Computed values

According to r2SCAN meta-GGA, Ti$_{3}$Pd$_{2}$Zn in Pmmm, No. 47 has a mean Bader atomic volume of titanium of 11.3 Å3, a mean Bader atomic volume of palladium of 20.6 Å3 and a mean Bader atomic volume of zinc of 17.3 Å3.
At the r2SCAN meta-GGA level, Zr$_{2}$V$_{3}$Ru in P6$_{3}$/mmc, No. 194 shows a mean Bader atomic volume of zirconium of 15.3 Å3, a mean Bader atomic volume of vanadium of 14.9 Å3 and a mean Bader atomic volume of ruthenium of 23.7 Å3.
At the PET-OMat-S (machine-learned potential) level, TiCo$_{2}$Si$_{6}$ in P$\bar{3}$m1, No. 164 (-2% biaxial strain in the (11-20) plane) shows an elastic strain energy of 7.723 meV per atom and an average in-plane stress (tensile positive) of -4.452 GPa.
At the r2SCAN+rVV10 level, Ca$_{4}$BiAsN in I4mm, No. 107 shows a L* value of 45, a CIELAB red-green coordinate a* of -4, a CIELAB yellow-blue coordinate b* of -18 and a C* (CIELAB color) of 19.
At the HSE06 hybrid DFT level, SrAuP in I$\bar{4}$m2, No. 119 (remark: without LO-TO splitting) shows a highest optical phonon frequency at Γ of 323 cm-1.
At the r2SCAN+rVV10 level, non-crystalline (SiO$_{2}$)$_{0.66}$(ZrO$_{2}$)$_{0.23}$(ZnO)$_{0.11}$ (remark: a learned potential made the glass; this method failed its lab check; its conductivities tend to be low) shows a κ$_{AF}$ at 600 K of 0.893 W/(m K).
According to r2SCAN meta-GGA, PdZr$_{2}$S$_{4}$ in Fd$\bar{3}$m, No. 227 has a D(E$_{F}$) of 0.13 per eV per atom.
At the PET-OMAD-S (machine-learned potential) level, CdGaSbS in R3m shows a single-crystal elastic constant C44 of 17.50 GPa, a polycrystalline Poisson's ratio ν (Hill average) of 0.317, a polycrystalline longitudinal sound velocity of 3.914 km/s, a v$_{t}$ (polycrystal) of 2.026 km/s and a Debye temperature Θ$_{D}$ from the average sound velocity of 226.3 K.
At the HSE06 hybrid DFT level, KAlO2 in Pna21 shows a lowest zone-centre optic mode frequency (negative when imaginary) of 66.49 cm-1.
According to r2SCAN+rVV10, Ba$_{2}$GeTe$_{2}$Se$_{2}$ in P2$_{1}$/m, No. 11 has an effective electron mass in the c direction of 0.29 mₑ, a m$_{e}$* along b of 0.73 mₑ and an effective electron mass along a* of 16 mₑ.
According to r2SCAN meta-GGA, Zr$_{6}$Zn$_{5}$In in Immm, No. 71 has an average interband dielectric loss factor ε″ over the 800–2500 nm band of 29.
According to r2SCAN+rVV10, CsLiGd$_{2}$S$_{4}$ in Cmcm, No. 63 has a volume of 25.1 Å3/atom.
According to r2SCAN meta-GGA, Mg$_{2}$Co$_{3}$Ga in R$\bar{3}$m, No. 166 has a relative change in magnetic moment per unit volumetric strain, (dM/M)/(dV/V) of 0.66 and a K of 116 GPa.
According to r2SCAN+rVV10, CuAu$_{3}$(111) with a TiAl$_{3}$(112) overlayer has a work of separation (WoS) of 3.06 J/m^2, a minimum interfacial distance of 2.60 Å and a contact potential difference Φ(TiAl$_{3}$) − Φ(CuAu$_{3}$) of -0.857 eV.
According to r2SCAN meta-GGA, Pd$_{3}$Ge in Immm, No. 71 has a bare plasma frequency ω$_{pl}$ of 6.07 eV, a r.m.s. Fermi speed of 7.01 ×10⁵ m/s, an electrical resistivity times electron MFP of 9.68 ×10⁻¹⁶ Ω m², a minimum unscreened plasma frequency of 5.73 eV, a maximum plasma frequency of 6.55 eV and a product of resistivity and electron mean free path along the most favourable axis of 8.23 ×10⁻¹⁶ Ω m².
According to r2SCAN meta-GGA, tetragonal YC2 in I4/mmm has an imaginary dielectric function ε$_{2}$ (interband only) at 0.5 eV of 4.9, an imaginary dielectric function ε$_{2}$ (interband only) at 0.75 eV of 1.2, an imaginary dielectric function ε$_{2}$ (interband only) at 1 eV of 0.56, an imaginary dielectric function ε$_{2}$ (interband only) at 1.25 eV of 0.33, an imaginary dielectric function ε$_{2}$ (interband only) at 1.5 eV of 0.22 and an imaginary dielectric function ε$_{2}$ (interband only) at 2 eV of 0.14.